Simulation summary

formula, space group, system, method, remark, result, measured
wurtzite ZnO, P63mc, Mg on Zn's site next to Si on Zn's site, HSE, -, total magnetisation (charge state +2) 0 μB, -
Tl2BaP4O12, I-4, -, r²SCAN, -, bulk modulus K 26 GPa, -
SrCuZn2Ga, "Imm2, no. 44", -, r²SCAN, -, wavelength of the dip in R(λ) 650 nm; reflectivity at the dip wavelength 70 %, -
C10H12N2O2, "P-1, no. 2", -, r²SCAN+rVV10, -, splitting of the top two valence bands 0.05 eV, -
(10-11) Laves phase U2Fe3Ge surface, -, U termination above UFe, r²SCAN, -, electron work function 3.2 eV, -
RbScO2, P63/mmc, at 6 GPa, evGW0@PBEsol, -, "calculated direct gap Eg,dir 6.381 eV", -
La3Pt2, "R-3, no. 148", -, r²SCAN, -, 11 component of the elastic stiffness tensor in Voigt notation 78.2 GPa; 12 component of the elastic stiffness tensor in Voigt notation 55.1 GPa; 13 component of the elastic stiffness tensor in Voigt notation 55.5 GPa; 33 component of the elastic stiffness tensor in Voigt notation 85.6 GPa; 44 component of the elastic stiffness tensor in Voigt notation 13.3 GPa; 14 component of the elastic stiffness tensor in Voigt notation -2.6 GPa, -
orthorhombic LaFeO3, Pnma, "(001) surface, ending in 2 O over O", r²SCAN+U, -, perpendicular relaxation of the outermost oxygen atoms away from the slab's central plane -0.30 Å, -
rhombohedral Al2O3(01-12)/YAlO3(110) interface, -, -, r²SCAN+rVV10, -, work per unit area to separate the interface into two free surfaces 2.30 J/m2; closest atomic contact across the interface 1.77 Å; interfacial dipole 1.04 eV, -
Li2Sr3Mg2Bi4, "P-3m1, no. 164", -, r²SCAN+rVV10 shifted to the HSE06 gap, -, refractive index in the long-wavelength limit 3.22; ε∞ 10.4; optical constant n at 589 nm 4.29; birefringence Δn at long wavelengths 0.141; birefringence at a wavelength of 589 nm 0.204; optical absorption edge at 1 μm⁻¹ (direct transitions only) 1.22 eV, -
Rb2Sr(CO3)2, "R-3m, no. 166", -, r²SCAN + SOC, -, spin splitting of the valence band 0.00 meV; valence-band spin-splitting coefficient α 0.00 eV Å; spin splitting ΔCB 0.00 meV; conduction-band spin-splitting constant α 0.00 eV Å, -
Zr4FeNiBi2, "Pm, no. 6", -, MS2, doubtful: it includes the strain energy of another functional's geometry, enthalpy of formation -0.4 eV atom⁻¹, -
Ba3ZrV2O9, "C2, no. 5", -, HSE, -, calculated minimum direct band gap 2.56 eV, -
Ti3Ir2In3, "P-62m, no. 189", -, vdW-DF-cx, doubtful: it includes the strain energy of another functional's geometry, enthalpy of formation -0.5 eV atom⁻¹, -
Ba2Mg2Sb2O, "P6_3/mmc, no. 194", -, TASK, -, orientationally averaged effective hole mass (harmonic average) 0.332 m_e, -
BaIrZn2Ge, "P4/mmm, no. 123", -, r²SCAN, -, plasma frequency ωp 3.16 eV; rms electron group velocity at EF 4.01 ×10⁵ m/s; bulk resistivity × electron mean free path 21.0 ×10⁻¹⁶ Ω m²; lowest Drude plasma frequency 2.92 eV; largest principal value of ωp 3.58 eV; ρ0λ along the best axis 17.9 ×10⁻¹⁶ Ω m², -
Mg5PdZn2, "I4/mcm, no. 140", -, r²SCAN, -, plasma frequency ωp 5.49 eV; rms electron group velocity at EF 7.93 ×10⁵ m/s; bulk resistivity × electron mean free path 14.0 ×10⁻¹⁶ Ω m²; lowest Drude plasma frequency 5.46 eV; largest principal value of ωp 5.55 eV; ρ0λ along the best axis 13.8 ×10⁻¹⁶ Ω m², -
PtSi2, "Pnnm, no. 58", -, r²SCAN, -, temperature coefficient of resistivity at 300 K 0.38 % per K; ρ(77 K) 3.8 micro-ohm cm; electrical resistivity ρ at 300 K of a 8 nm wire oriented along the most favourable of the three axes 27 micro-ohm cm; electronic mean free path λ at T = 300 K weighted by contribution to the current 7.6 nm; Drude lifetime τD at T = 300 K 11 fs; electronic thermal conductivity from the Wiedemann–Franz law at 300 K 27 W m-1 K-1, -
PbSe(110) with a perovskite CaSnO3(100) overlayer, -, -, r²SCAN+rVV10 with HSE06 band edges, -, hole barrier from the film into the substrate -3.15 eV, -
CoGe2, Cmce, "double counting: fixed, bands: pbesol, kelvin: 600", "PBEsol+DMFT at 600 K with a fixed double counting, paramagnetic", -, "DMFT gap in the paramagnetic phase 0.0 eV; m*/m_DFT from DMFT 1.20; linear specific-heat coefficient γ (DMFT, per f.u.) 3.3 mJ/(mol K²); largest screened local moment along one axis from paramagnetic DMFT 0.10 μB; maximum DMFT instantaneous local moment √⟨m_z²⟩ 1.35 μB", "CoGe2 (phase not stated): band gap 0 eV (metallic, no gap)"
glassy Sr20Ti20O60, -, N(i) defect, HSE, this method failed its lab check; a learned potential made the glass, site-to-site spread (1σ) of the (+1/0) transition level above the valence band maximum 0.32 eV; site-to-site spread (1σ) of the (0/-1) transition level above the valence band maximum 0.29 eV; site-to-site spread (1σ) of the (-1/-2) transition level above the valence band maximum 0.39 eV; site-to-site spread (1σ) of the (-2/-3) transition level above the valence band maximum 0.77 eV; site-to-site spread (1σ) of the (+1/-1) transition level above the valence band maximum 0.23 eV; site-to-site spread (1σ) of the (-1/-3) transition level above the valence band maximum 0.51 eV, -
Co2PtNi, "I4/mmm, no. 139", "-3% (100) biaxial strain, out-of-plane dimension fixed", r²SCAN, -, calculated VBM–CBM gap 0.0 eV, -
Y5Ir2O12, "C2/m, no. 12", -, r²SCAN, -, mean atomic volume 13 Å³ per atom, -
CuScZrS4, "Imma, no. 74", conduction electrons, HSE06 + SOC, -, maximum power factor divided by relaxation time at 300 K 4.0 ×10¹⁰ W/(m K² s); maximum power factor divided by relaxation time at 600 K 15 ×10¹⁰ W/(m K² s); maximum power factor divided by relaxation time at 900 K 32 ×10¹⁰ W/(m K² s), -